Within HSE06, Au2SrBaSi4P6 [Pm, no. 6] is found to have a volume of the conventional unit cell (14 atoms) of 321.4 Å³. Within PET-OMAD-S (machine-learned potential), In2BPBi2 [I-4m2, no. 119] is found to have a volume of the conventional unit cell of 328.4 Å³ and a number of atoms in the cell of 12. GaHf2C [R-3m, no. 166] was studied in r²SCAN, where its volume of the conventional unit cell (hexagonal axes) equals 193.5 Å³, its number of atoms in the cell equals 12 and its volume per atom equals 16.12 Å³. Within HISS, In3AlN3Sb [P3m1] is found to have a volume of the conventional unit cell (8 atoms) of 142.0 Å³. Within r²SCAN, Ga4AlN2Sb3 [R3m] is found to have a volume of the conventional unit cell (hexagonal axes) of 642.2 Å³ and a number of formula units Z of 3. cubic InN was studied in PBE, where its volume of the conventional unit cell equals 128.7 Å³, its number of atoms in the cell equals 8 and its volume per atom equals 16.09 Å³. Cs4RuO4 [C2/m] was studied in PBEsol, where its volume of the conventional unit cell equals 428.4 Å³ and its number of atoms in the cell equals 18. Within PET-OMat-S (machine-learned potential), Ir3Hf2Mg [P4/mmm, no. 123] is found to have a volume of the conventional unit cell of 101.6 Å³ and a number of atoms in the cell of 6. Within r²SCAN-L, ZnAgPdBa [R3m, no. 160] is found to have a volume of the conventional unit cell (hexagonal axes) of 301.4 Å³, a number of atoms in the cell of 12 and a volume per atom of 25.12 Å³. Within optB88-vdW, CuBaAs2 [R-3m, no. 166] is found to have a volume of the conventional unit cell (hexagonal axes) of 290.4 Å³ and a number of atoms in the cell of 12. LiYTeSe [R3m] was studied in r²SCAN+D3(BJ), where its volume of the conventional unit cell (hexagonal axes, Z = 3) equals 303.9 Å³ and its volume per atom equals 25.32 Å³. Within r²SCAN, Rh3Zn2MgO8 [R-3m, no. 166] is found to have a volume of the conventional unit cell (hexagonal axes) of 455.3 Å³ and a number of formula units Z of 3.